Within r2SCAN+rVV10, NaCaTmBr6 (space group P-31c) is found to have a nearest neighbours (Tm–Br) of 2.75 Å, a nearest neighbours (Ca–Br) of 2.87 Å and a nearest neighbours (Na–Br) of 2.97 Å.
CsMn2PdBr8 (space group P-1) was studied in r2SCAN+U+rVV10, where its nearest neighbours (Mn–Br) equals 2.44 Å, its nearest neighbours (Pd–Br) equals 2.49 Å and its nearest neighbours (Cs–Br) equals 3.73 Å.
Within r2SCAN, Pa2Pu2S7 (space group Cm) is found to have a nearest neighbours (Pa–S) of 2.72 Å and a nearest neighbours (Pu–S) of 2.78 Å.
Fe<sub>2</sub>PrSi<sub>2</sub> (space group #139) was studied in r2SCAN, where its nearest neighbours (Fe–Si) equals 2.43 Å and its nearest neighbours (Pr–Si) equals 3.08 Å.
Within r2SCAN, AgSb (space group #2) is found to have a nearest neighbours (Ag–Ag) of 2.80 Å and a nearest neighbours (Ag–Sb) of 2.85 Å.
Within r2SCAN, Zr6GaAl (space group P-6m2) is found to have a nearest neighbours (Zr–Zr) of 2.99 Å, a nearest neighbours (Zr–Al) of 3.06 Å and a nearest neighbours (Zr–Ga) of 3.06 Å.
Pt<sub>2</sub>Rh<sub>3</sub>W<sub>3</sub> (space group #47) was studied in r2SCAN, where its nearest neighbours (Rh–Pt) equals 2.71 Å, its nearest neighbours (W–W) equals 2.71 Å and its nearest neighbours (W–Rh) equals 2.72 Å.
Within r2SCAN, ZnPd<sub>5</sub> (space group #12) is found to have a nearest neighbours (Pd–Zn) of 2.68 Å and a nearest neighbours (Pd–Pd) of 2.70 Å.
Au<sub>5</sub>PtMg<sub>6</sub> (space group #71) was studied in r2SCAN, where its nearest neighbours (Mg–Pt) equals 2.76 Å and its nearest neighbours (Mg–Au) equals 2.79 Å.
V<sub>2</sub>TaC<sub>2</sub> (space group #166) was studied in r2SCAN, where its nearest neighbours (V–C) equals 2.02 Å and its nearest neighbours (Ta–C) equals 2.22 Å.
ScMnF<sub>5</sub> (space group #15) was studied in r2SCAN+U, where its nearest neighbours (Sc–F) equals 1.99 Å and its nearest neighbours (Mn–F) equals 2.02 Å.
Within r2SCAN+rVV10, GaSbS (space group #36) is found to have a nearest neighbours (Ga–S) of 2.29 Å and a nearest neighbours (Ga–Sb) of 2.63 Å.
Nb<sub>2</sub>Cs<sub>5</sub>S<sub>4</sub>Cl<sub>9</sub> (space group #71) was studied in r2SCAN+rVV10, where its nearest neighbours (S–S) equals 2.01 Å, its nearest neighbours (Nb–S) equals 2.50 Å, its nearest neighbours (Nb–Cl) equals 2.54 Å and its nearest neighbours (Cs–Cl) equals 3.36 Å.
V2SiO4 (space group Fd-3m) was studied in r2SCAN+U, where its nearest neighbours (Si–O) equals 1.65 Å and its nearest neighbours (V–O) equals 2.14 Å.
Within r2SCAN, Re<sub>4</sub>Ca<sub>11</sub>O<sub>24</sub> (space group #80) is found to have a nearest neighbours (Re–O) of 1.82 Å and a nearest neighbours (Ca–O) of 2.22 Å.
Within r2SCAN, BiLuO<sub>3</sub> (space group #15) is found to have a nearest neighbours (Bi–O) of 2.14 Å and a nearest neighbours (Lu–O) of 2.18 Å.
Within r2SCAN, Ga<sub>2</sub>Cu<sub>6</sub>Mn (space group #12) is found to have a nearest neighbours (Cu–Cu) of 2.41 Å, a nearest neighbours (Cu–Ga) of 2.47 Å and a nearest neighbours (Mn–Cu) of 2.58 Å.
Nb<sub>3</sub>SiTe<sub>6</sub> (space group #62) was studied in r2SCAN+rVV10, where its nearest neighbours (Si–Te) equals 2.69 Å, its nearest neighbours (Nb–Si) equals 2.72 Å and its nearest neighbours (Nb–Te) equals 2.75 Å.
AgCs<sub>2</sub>At<sub>5</sub> (space group #69) was studied in r2SCAN+rVV10, where its nearest neighbours (Ag–At) equals 2.74 Å, its nearest neighbours (At–At) equals 3.14 Å and its nearest neighbours (Cs–At) equals 3.96 Å.
Within r2SCAN, SnAlAu<sub>3</sub>Ca (space group #15) is found to have a nearest neighbours (Au–Al) of 2.54 Å, a nearest neighbours (Au–Sn) of 2.74 Å and a nearest neighbours (Ca–Au) of 3.02 Å.
nickel phosphorus triselenide (space group #12) was studied in r2SCAN+rVV10, where its nearest neighbours (P–P) equals 2.19 Å, its nearest neighbours (P–Se) equals 2.20 Å and its nearest neighbours (Ni–Se) equals 2.55 Å.
Pt<sub>2</sub>RuSc<sub>4</sub> (space group #166) was studied in r2SCAN, where its nearest neighbours (Sc–Pt) equals 2.78 Å and its nearest neighbours (Sc–Ru) equals 2.78 Å.
Within r2SCAN, Ti5NbCo4 (space group P4/mmm) is found to have a nearest neighbours (Ti–Co) of 2.58 Å and a nearest neighbours (Ti–Nb) of 2.90 Å.
Within r2SCAN, BaPtGa4 (space group Pmma) is found to have a nearest neighbours (Pt–Ga) of 2.40 Å and a nearest neighbours (Ba–Ga) of 3.39 Å.
Within r2SCAN, IrZn (space group P-6m2) is found to have a nearest neighbours (Ir–Zn) of 2.62 Å.
Within r2SCAN+rVV10, MnLa<sub>2</sub>Tl<sub>3</sub>S<sub>6</sub> (space group #12) is found to have a nearest neighbours (Mn–S) of 2.42 Å, a nearest neighbours (La–S) of 2.86 Å and a nearest neighbours (Tl–S) of 3.05 Å.
Within r2SCAN+U, BaTmCo4O7 (space group P1) is found to have a nearest neighbours (Co–O) of 1.84 Å, a nearest neighbours (Tm–O) of 2.18 Å and a nearest neighbours (Ba–O) of 2.74 Å.
Within r2SCAN, AmBrF (space group P4/nmm) is found to have a nearest neighbours (Am–F) of 2.55 Å and a nearest neighbours (Am–Br) of 3.19 Å.
cesium tetrabromopalladate(II) (space group #123) was studied in r2SCAN+rVV10, where its nearest neighbours (Pd–Br) equals 2.46 Å and its nearest neighbours (Cs–Br) equals 3.64 Å.
PtNiZr<sub>4</sub> (space group #97) was studied in r2SCAN, where its nearest neighbours (Ni–Pt) equals 2.66 Å and its nearest neighbours (Zr–Pt) equals 2.81 Å.
UNaSiO<sub>5</sub> (space group #15) was studied in r2SCAN+U, where its nearest neighbours (Si–O) equals 1.63 Å, its nearest neighbours (U–O) equals 2.10 Å and its nearest neighbours (Na–O) equals 2.28 Å.
AlAgSc (space group #187) was studied in r2SCAN, where its nearest neighbours (Ag–Al) equals 2.61 Å and its nearest neighbours (Sc–Ag) equals 3.06 Å.